With LDA, we obtain for C3HfTi2 (I4/mmm, no. 139) an energy of formation of -0.9 eV per atom.
With WC, we obtain for B2 AuZn (Pm-3m) (-0.5% uniaxial strain along [111]) a density of states within about 0.2 eV of the Fermi level of 0.233 states/eV per atom, a mean Fermi velocity of 15.24 10⁵ m/s, a Drude plasma energy (mean over directions) of 9.512 eV, a Drude plasma energy (in the basal plane) of 9.490 eV, a Drude plasma energy (along c) of 9.556 eV and a resistivity times mean free path, ρλ (mean over directions) of 8.086 10⁻¹⁶ Ω m².
Calculations on C2SiTa (P3m1, no. 156) with PBEsol (remark: without LO-TO splitting) yield a top optical phonon of 730 cm⁻¹.
Calculations on AgAs2Cd4Rb (R-3m, no. 166) with r2SCAN yield a volume of 27 Å³ per atom.